DFT results

| Formula | Space group | Theory | Result |
|---|---|---|---|
| VB3 | C2/m | r²SCAN | cell volume V (16 atoms) 123.4 Å³ |
| NiPdAs | #189 | r2SCAN+rVV10 | unit cell volume 122.6 Å³; number of formula units Z 3 |
| MgBeGa2Te5 | P1 | r²SCAN | volume of the conventional unit cell (9 atoms) 272.2 Å³ |
| Cu₂Co₂TiSnSe₈ | #12 | PET-OMat-S (machine-learned potential) | unit-cell volume (28 atoms) 571.5 Å³ |
| Au₄MgGe | #187 | PW91 | volume of the conventional unit cell 109.8 Å³; number of atoms in the cell 6 |
| TaNb(PO₄)₃ | #161 | r²SCAN | cell volume V (hexagonal axes, Z = 6) 1470 Å³; volume per atom 14.41 Å³ |
| Ge₃Zr₂TiO₉ | #38 | GGA-PBEsol | conventional cell volume 398.3 Å³; number of formula units Z 2; volume per atom 13.28 Å³ |
| KBiTi₂O₆ | #25 | r²SCAN | cell volume 130.8 Å³; number of formula units Z 1 |
| Ca₃Pd₆SnPb₂ | #71 | GGA-PBEsol | unit-cell volume (24 atoms) 459.0 Å³ |
| CuAl | #191 | GGA-PBEsol | cell volume V 88.75 Å³; number of atoms in the cell 6 |
| PrPt | #62 | r²SCAN | volume of the unit cell 196.3 Å³; number of atoms in the cell 8 |
| SrNiLiGa | #160 | HSE | cell volume (hexagonal axes) 254.5 Å³; number of formula units Z 3 |
| C₆N₂Se₂S₂Cl₂ | #14 | r2SCAN+rVV10 | unit cell volume 455.6 Å³; number of formula units Z 2 |
| Te₂Ta₂Se₉ | #43 | GGA-PBEsol | cell volume (Z = 8) 2767 Å³ |
| BaZnInSn | R3m | AM05 | cell volume V (hexagonal axes) 352.3 Å³; number of atoms in the cell 12 |
| PbZnTe₂ | #187 | PBE+D3(BJ) | unit cell volume (8 atoms) 290.4 Å³ |
| YNiAl₂ | #63 | HSE | unit cell volume (16 atoms) 283.1 Å³; volume per atom 17.69 Å³ |
| GaAlB₂P₄ | #38 | PET-OMAD-S (machine-learned potential) | cell volume V 248.8 Å³; number of formula units Z 2 |
| BeTh2O5 | Cm | HSE | cell volume V 210.4 Å³; number of atoms in the cell 16; volume per atom 13.15 Å³ |
| nickel monoboride | #62 | MACE-MPA-0 (machine-learned potential) | unit cell volume (8 atoms) 63.52 Å³ |
| Hg5S4Te | I-4 | Stillinger-Weber (force field) | cell volume 532.6 Å³; number of atoms in the cell 20; volume per atom 26.63 Å³ |
| Cs₂PtGe₂ | #164 | GGA-PBE | cell volume V (Z = 1) 239.1 Å³; volume per atom 47.83 Å³ |
| Ga₅AlP₆ | #156 | PET-OMAD-S+D3(BJ) (machine-learned potential) | volume of the conventional unit cell (Z = 1) 235.4 Å³ |
| ilmenite-type magnesium metagermanate | #148 | GGA-PBEsol | unit cell volume (hexagonal axes) 293.8 Å³; number of atoms in the cell 30 |
| Al₂Si₂O₇ | #15 | GGA-PBEsol | volume of the unit cell 466.8 Å³; number of formula units Z 4 |
| Ti₂NbN₃ | #164 | BLYP | cell volume (6 atoms) 62.19 Å³; volume per atom 10.37 Å³ |
| Zn₂Hg₂S₃Te | #160 | PET-MAD-S 1.6 (machine-learned potential) | cell volume (hexagonal axes, 24 atoms) 599.9 Å³; volume per atom 24.99 Å³ |
| K₄Na₃LiS₂Se₂ | #42 | LDA | unit-cell volume 1171 Å³; number of formula units Z 4; volume per atom 24.39 Å³ |
| In2NbO5 | Pc | r²SCAN | cell volume V (Z = 8) 874.2 Å³; volume per atom 13.66 Å³ |
| CaCNSb | R3m | PET-OMat-S (machine-learned potential) | volume of the conventional unit cell (hexagonal axes, Z = 3) 288.9 Å³ |
| YMg₂O₂(PO₄) | #36 | r2SCAN+rVV10 | conventional cell volume 457.6 Å³; number of formula units Z 4 |
| In₂NSb | #26 | MACE-MPA-0 (machine-learned potential) | unit cell volume (8 atoms) 193.4 Å³; volume per atom 24.17 Å³ |